| formula | space group | functional | volume of the unit cell (5 atoms) [Å³] |
|---|---|---|---|
| antiperovskite tetramanganese nitride | Pm-3m | r2SCAN+rVV10 | 62.89 |